DFT results

| Compound | Space group | Theory | abs. cross section per particle volume (small sphere in water, 400–700 nm) [μm²/μm³] | abs. cross section per particle volume (small sphere in water, 700–1350 nm) [μm²/μm³] |
|---|---|---|---|---|
| tetragonal zirconium rhodium platinum silicide Zr2RhPt3Si4 | P-4m2 | DFT-r2SCAN | 11 | 3.4 |
| monoclinic Zr-Rh-Ir compound Zr4Rh5Ir | C2/m | DFT-r2SCAN | 11 | 4.2 |